| compound | method | remark | interlayer distance at the interface [angstrom] |
|---|---|---|---|
| CoAl(110) on Ta3N5(110) (pseudobrookite structure) | r²SCAN+rVV10 | - | 1.38 |
| interface between iridium(001) and titanium dioxide (001) (anatase type) | r²SCAN+rVV10 | - | 1.70 |
| interface between ruthenium(0001) and titanium disilicide (111) (C54 type) | r²SCAN+rVV10 | - | 1.62 |
| interface between indium(101) and wolframite-type indium tantalate (−111) | r²SCAN+rVV10 | - | 2.21 |
| Cr(110) on NaTaO3(001) (orthorhombic perovskite structure) | r²SCAN+rVV10 | - | 1.28 |
| Ag(001) on BiOCl(001) (matlockite structure) | r²SCAN+rVV10 | - | 2.74 |
| Rh(111) on ZrO2(001) (tetragonal zirconia structure) | r²SCAN+rVV10 | - | 1.94 |
| interface between rhodium(001) and hafnium oxide (001) (tetragonal zirconia type) | r²SCAN+rVV10 | - | 1.71 |
| interface between niobium(110) and cubic perovskite-type potassium magnesium fluoride (110) | r²SCAN+rVV10 | - | 2.27 |
| Na(110) on HfO2(001) (baddeleyite structure) | r²SCAN+rVV10 | - | 1.41 |
| interface between ruthenium aluminide (110) and Sn-terminated orthorhombic perovskite-type calcium stannate (010) | r²SCAN+rVV10 | the interface didn't stay intact | 1.03 |
| interface between gold(001) and pseudobrookite-type tantalum(V) nitride (110) | r²SCAN+rVV10 | - | 1.99 |
| Rh(111) on SnO2(110) (rutile structure) | r²SCAN+rVV10 | - | 1.68 |
| interface between iridium(001) and B-type pentoxide-type tantalum pentoxide (110) | r²SCAN+rVV10 | - | 2.07 |
| interface between iridium(111) and gallium oxide (01−12) (corundum type) | r²SCAN+rVV10 | - | 2.05 |
| interface between niobium(110) and Fe2P-type palladium silicide (10−11) | r²SCAN+rVV10 | - | 1.85 |
| interface between rhodium(001) and rock salt-type niobium nitride (110) | r²SCAN+rVV10 | - | 1.91 |
| interface between silver(001) and tantalum nitride (110) (rock salt type) | r²SCAN+rVV10 | - | 2.17 |
| interface between ruthenium(0001) and rock salt-type strontium oxide (001) | r²SCAN+rVV10 | - | 2.52 |
| interface between platinum(111) and scheelite-type barium tungstate (101) | r²SCAN+rVV10 | - | 2.33 |
| interface between tungsten(110) and Ca-terminated orthorhombic perovskite-type calcium titanate (010) | r²SCAN+rVV10 | - | 2.21 |
| Au(111) on CdF2(111) (fluorite structure) | r²SCAN+rVV10 | - | 2.44 |
| interface between rhenium(0001) and B-type pentoxide-type niobium pentoxide (110) | r²SCAN+rVV10 | - | 1.25 |
| CoAl(110) on Al-ended LiAlO2(101) (γ-LiAlO2 structure) | r²SCAN+rVV10 | - | 1.58 |